Simulation summary

With r2SCAN+rVV10, we obtain for CdGa$_4$Sb$_4$Se in R3m, rhombohedral (T/K = 600) a heat-carrier mean free path (median) of 45 nm, a median velocity of the phonons responsible for heat conduction of 2.0 km s⁻¹ and a median lifetime of heat-carrying phonons of 22 ps.